Calculated properties

- VW5Mo4 in P4/mmm: r2SCAN principal EFG component Vzz at the V site -0.34 ×10²¹ V/m², quadrupole asymmetry parameter for vanadium 0.00, V quadrupolar coupling constant CQ (absolute value) 0.422 MHz, highest NQR transition frequency for V 0.091 MHz
- ZrAgSn2 in P4/nmm: r2SCAN principal EFG component Vzz at the Zr site -0.33 ×10²¹ V/m², quadrupole asymmetry parameter for zirconium 0.00, Zr quadrupolar coupling constant CQ (absolute value) 1.40 MHz, highest NQR transition frequency for Zr 0.420 MHz, principal EFG component Vzz at the Ag site -0.57 ×10²¹ V/m², quadrupole asymmetry parameter for silver 0.00
- MgZr4C2Bi in P-6m2: r2SCAN principal EFG component Vzz at the Mg site -2.45 ×10²¹ V/m², quadrupole asymmetry parameter for magnesium 0.00, Mg quadrupolar coupling constant CQ (absolute value) 11.8 MHz, highest NQR transition frequency for Mg 3.53 MHz, principal EFG component Vzz at the C site 0.14 ×10²¹ V/m², quadrupole asymmetry parameter for carbon 0.00
- NaTl2AsCl6 in R-3: r2SCAN+rVV10 principal EFG component Vzz at the As site 0.023 ×10²¹ V/m², quadrupole asymmetry parameter for arsenic 0.00, As quadrupolar coupling constant CQ (absolute value) 0.169 MHz, highest NQR transition frequency for As 0.085 MHz, principal EFG component Vzz at the Cl site 12.3 ×10²¹ V/m², quadrupole asymmetry parameter for chlorine 0.02
- FrBiS2 in R-3m: r2SCAN+rVV10 principal EFG component Vzz at the Fr site -39.2 ×10²¹ V/m², quadrupole asymmetry parameter for francium 0.00, principal EFG component Vzz at the Bi site 2.98 ×10²¹ V/m², quadrupole asymmetry parameter for bismuth 0.00, Bi quadrupolar coupling constant CQ (absolute value) 30.4 MHz, highest NQR transition frequency for Bi 5.06 MHz
- Sr4Ca3Ag2 in C2/m: r2SCAN principal EFG component Vzz at the Ag site 3.32 ×10²¹ V/m², quadrupole asymmetry parameter for silver 0.39
- C16H17NO4 in P21: r2SCAN+rVV10 principal EFG component Vzz at the N site -7.44 ×10²¹ V/m², quadrupole asymmetry parameter for nitrogen 0.46, N quadrupolar coupling constant CQ (absolute value) 3.68 MHz, highest NQR transition frequency for N 3.18 MHz
- NbWAl6 in P4/mmm: r2SCAN principal EFG component Vzz at the Nb site -7.71 ×10²¹ V/m², quadrupole asymmetry parameter for niobium 0.00, Nb quadrupolar coupling constant CQ (absolute value) 59.7 MHz, highest NQR transition frequency for Nb 9.94 MHz, principal EFG component Vzz at the W site -26.8 ×10²¹ V/m², quadrupole asymmetry parameter for tungsten 0.00
- La2MgNiO6 in C2/m: r2SCAN+U principal EFG component Vzz at the La site -6.29 ×10²¹ V/m², quadrupole asymmetry parameter for lanthanum 0.81, La quadrupolar coupling constant CQ (absolute value) 31.3 MHz, highest NQR transition frequency for La 6.24 MHz, principal EFG component Vzz at the Mg site 0.176 ×10²¹ V/m², quadrupole asymmetry parameter for magnesium 0.35
- TiVMoZn in P4mm: r2SCAN principal EFG component Vzz at the Ti site 0.76 ×10²¹ V/m², quadrupole asymmetry parameter for titanium 0.00, Ti quadrupolar coupling constant CQ (absolute value) 4.57 MHz, highest NQR transition frequency for Ti 0.979 MHz, principal EFG component Vzz at the V site 0.17 ×10²¹ V/m², quadrupole asymmetry parameter for vanadium 0.00
- CuAuSe3S in P21/m: r2SCAN principal EFG component Vzz at the Cu site -2.15 ×10²¹ V/m², quadrupole asymmetry parameter for copper 0.46, Cu quadrupolar coupling constant CQ (absolute value) 11.4 MHz, highest NQR transition frequency for Cu 5.93 MHz, principal EFG component Vzz at the S site -21.6 ×10²¹ V/m², quadrupole asymmetry parameter for sulfur 0.47
- Rb2BiCo3F12 in C2/m: r2SCAN+U principal EFG component Vzz at the Rb site 0.66 ×10²¹ V/m², quadrupole asymmetry parameter for rubidium 0.53, Rb quadrupolar coupling constant CQ (absolute value) 2.12 MHz, highest NQR transition frequency for Rb 1.11 MHz, principal EFG component Vzz at the Bi site 30.6 ×10²¹ V/m², quadrupole asymmetry parameter for bismuth 0.22
- NiRh2Pd2 in P-3m1: r2SCAN principal EFG component Vzz at the Ni site -1.86 ×10²¹ V/m², quadrupole asymmetry parameter for nickel 0.00, Ni quadrupolar coupling constant CQ (absolute value) 7.30 MHz, highest NQR transition frequency for Ni 3.65 MHz, principal EFG component Vzz at the Pd site 4.17 ×10²¹ V/m², quadrupole asymmetry parameter for palladium 0.00
- AuSnTe4 in P2/m: r2SCAN+rVV10 principal EFG component Vzz at the Sn site 2.84 ×10²¹ V/m², quadrupole asymmetry parameter for tin 0.96
- C13H23ClO in P21: r2SCAN+rVV10 principal EFG component Vzz at the O site -17.5 ×10²¹ V/m², quadrupole asymmetry parameter for oxygen 0.88, O quadrupolar coupling constant CQ (absolute value) 10.8 MHz, highest NQR transition frequency for O 2.91 MHz, principal EFG component Vzz at the Cl site 31.4 ×10²¹ V/m², quadrupole asymmetry parameter for chlorine 0.03
- YPd4Au in F-43m: r2SCAN principal EFG component Vzz at the Y site 0.00 ×10²¹ V/m², principal EFG component Vzz at the Pd site -3.53 ×10²¹ V/m², quadrupole asymmetry parameter for palladium 0.00, Pd quadrupolar coupling constant CQ (absolute value) 56.4 MHz, highest NQR transition frequency for Pd 16.9 MHz, principal EFG component Vzz at the Au site 0.00 ×10²¹ V/m²
- SrCo2Ga2B in P4/mmm: r2SCAN principal EFG component Vzz at the B site 1.88 ×10²¹ V/m², quadrupole asymmetry parameter for boron 0.00, B quadrupolar coupling constant CQ (absolute value) 1.84 MHz, highest NQR transition frequency for B 0.922 MHz
- RaYBr5 in C2/c: r2SCAN+rVV10 principal EFG component Vzz at the Ra site 6.17 ×10²¹ V/m², quadrupole asymmetry parameter for radium 0.38, principal EFG component Vzz at the Y site 4.82 ×10²¹ V/m², quadrupole asymmetry parameter for yttrium 0.88
- La11Pd4Ag9 in Cmmm: r2SCAN principal EFG component Vzz at the Pd site 8.88 ×10²¹ V/m², quadrupole asymmetry parameter for palladium 0.24, Pd quadrupolar coupling constant CQ (absolute value) 142 MHz, highest NQR transition frequency for Pd 42.0 MHz
- CuNiInF6 in P-31c: r2SCAN+U principal EFG component Vzz at the F site -8.75 ×10²¹ V/m², quadrupole asymmetry parameter for fluorine 0.27
- CaRhPd in Imma: r2SCAN principal EFG component Vzz at the Ca site -0.36 ×10²¹ V/m², quadrupole asymmetry parameter for calcium 0.00, Ca quadrupolar coupling constant CQ (absolute value) 0.352 MHz, highest NQR transition frequency for Ca 0.075 MHz, principal EFG component Vzz at the Rh site -4.34 ×10²¹ V/m², quadrupole asymmetry parameter for rhodium 0.68
- Ca2Zr2BiSb in P4mm: r2SCAN+rVV10 principal EFG component Vzz at the Zr site 3.32 ×10²¹ V/m², quadrupole asymmetry parameter for zirconium 0.17, Zr quadrupolar coupling constant CQ (absolute value) 14.1 MHz, highest NQR transition frequency for Zr 4.22 MHz, principal EFG component Vzz at the Bi site 4.79 ×10²¹ V/m², quadrupole asymmetry parameter for bismuth 0.00
- Rb3TiF7 in P4/mbm: r2SCAN principal EFG component Vzz at the Ti site 0.85 ×10²¹ V/m², quadrupole asymmetry parameter for titanium 0.66, Ti quadrupolar coupling constant CQ (absolute value) 5.08 MHz, highest NQR transition frequency for Ti 1.04 MHz
- CrMnIr6 in P4/mmm: r2SCAN principal EFG component Vzz at the Cr site 0.03 ×10²¹ V/m², principal EFG component Vzz at the Mn site -0.24 ×10²¹ V/m², quadrupole asymmetry parameter for manganese 0.00, Mn quadrupolar coupling constant CQ (absolute value) 1.94 MHz, highest NQR transition frequency for Mn 0.583 MHz